PbSnSe₃ (space group P2₁/m) was studied in G0W0@r2SCAN (with r2SCAN's spin-orbit coupling added), where its computed lowest direct energy gap at the G0W0 level including spin–orbit interaction equals 0.82 eV and its computed energy of the minimum direct gap above Eg in G₀W₀ with SO coupling equals 0.01 eV. Hf₃Rh₂Sn₃ (space group P-62m) was studied in r2SCAN meta-GGA, where its unscreened free-electron (Drude) plasma energy equals 3.45 eV, its minimum unscreened plasma energy over polarizations equals 2.99 eV, its energy of the lowest plasmon mode equals 16.26 eV, its LSPR quality factor −ε′/ε″ (λ = 633 nm) equals 0.04, its solar-weighted absorptance of an optically thick sample equals 41 % and its luminous transmittance of a 10 nm thick film equals 23 %. Zr substituting for Sc (Zr_{Sc}) in Sc₁₁Nb₃O₂₄ (space group P1) (Wyckoff site 1a, x = 0.18, y = 0.36, z = 0.88) was studied in r2SCAN with HSE06 band edges, where its ZPL energy for hole capture by the 0 charge state equals 3.94 eV, its lattice reorganization energy λ (h⁺ capture, initial q = 0) equals 0.84 eV, its average phonon energy for hole capture in charge state 0 equals 80 meV, its HR factor S, lower limit (h⁺ capture, charge state 0) equals 10.5, its classical barrier for nonradiative hole capture in charge state 0 equals 2.88 eV and its PL band maximum ħω_max for radiative capture of a VBM hole in charge state 0 equals 3.10 eV. Within r2SCAN meta-GGA, Y₃Co₂Pd (space group P4/mmm) is found to have an avg. Bader vol. (Y) of 15.7 Å3, an avg. Bader vol. (Co) of 23.6 Å3 and an avg. Bader vol. (Pd) of 26.4 Å3.